Calculated properties

MS1 gives Sn$_{2}$GeSi [R3m, #160] a cell volume (hexagonal axes) of 674.8 Å³ and a number of formula units Z of 6.
r2SCAN predicts that AuYbGe [P6$_{3}$/mmc, #194] has a conventional cell volume (6 atoms) of 126.6 Å³.
r2SCAN predicts that Pb2Si2O7 [C2] has a cell volume (Z = 2) of 293.5 Å³.
r2SCAN predicts that Fe$_{3}$Ge$_{2}$ [R$\bar{3}$m, #166] has a conventional cell volume (hexagonal axes, 30 atoms) of 414.0 Å³ and a volume per atom of 13.80 Å³.
rev-vdW-DF2 predicts that W$_{2}$S$_{3}$Te [P2/m, #10] has a unit cell volume (12 atoms) of 237.4 Å³ and a volume per atom of 19.79 Å³.
r2SCAN+rVV10 gives TaOsB [Pmma] a unit cell volume of 219.2 Å³, a number of atoms in the cell of 18 and a volume per atom of 12.18 Å³.
B3LYP gives Al$_{2}$Mo$_{3}$O$_{12}$ (aluminum molybdate) [P2$_{1}$/c, #14] a cell volume V of 2139 Å³ and a number of atoms in the cell of 136.
r2SCAN predicts that Lu2ZnTiO6 [R3] has a unit cell volume (hexagonal axes, 30 atoms) of 358.2 Å³.
SevenNet-0 (machine-learned potential) predicts that Ir$_{2}$FeCr [Pmmm, #47] (remark: doubtful: it relaxed to a cell whose proportions differ from the given one's by over 8%) has a volume of the conventional unit cell (Z = 1) of 52.68 Å³ and a volume per atom of 13.17 Å³.
r2SCAN predicts that NiVC [P$\bar{1}$, #2] has a cell volume V (72 atoms) of 700.6 Å³.
BEEF-vdW predicts that fcc calcium [Fm$\bar{3}$m, #225] has a unit-cell volume of 172.2 Å³, a number of atoms in the cell of 4 and a volume per atom of 43.04 Å³.
PBEsol gives RuFe [Fd$\bar{3}$m, #227] (remark: not the ground state) a unit-cell volume (32 atoms) of 388.2 Å³.
r2SCAN+U+rVV10 predicts that MnAgCsBr$_{4}$ [P2$_{1}$/m, #11] has a cell volume V (14 atoms) of 450.5 Å³.
PBE predicts that AlCu [R-3m] has a volume of the conventional unit cell (hexagonal axes) of 168.1 Å³, a number of atoms in the cell of 12 and a volume per atom of 14.01 Å³.
r2SCAN+rVV10 predicts that Rh$_{6}$K$_{3}$Ge$_{2}$Sb$_{4}$ [I4/mmm, #139] has a volume of the unit cell (Z = 2) of 701.7 Å³.
PBE gives tetragonal tungsten disilicide [I4/mmm, #139] a volume of the unit cell of 82.00 Å³ and a number of formula units Z of 2.